First-principles data

According to r2SCAN+U, Tc2CoRbO8 (#147) has a theoretical band gap of the insulating spin channel of 2.89 eV.

At the r2SCAN+U level, NpNiAg2O6 (#148) shows a theoretical band gap of the insulating spin channel of 0.99 eV.

According to r2SCAN+rVV10, Eu2SAt2 (#166) has a theoretical band gap of the insulating spin channel of 2.58 eV.

According to DFT-r2SCAN, SnAm2S5 (#55) has a theoretical band gap of the insulating spin channel of 0.78 eV.